According to rigid-ion Morse (force field), ZnSnO₃ in No. 140 (remark: without LO-TO splitting) has a top zone-centre optical mode of 941 cm⁻¹.

According to LDA, Co₄Pt₅Zn in No. 123 (remark: without LO-TO splitting) has a top zone-centre optical mode of 273 cm⁻¹.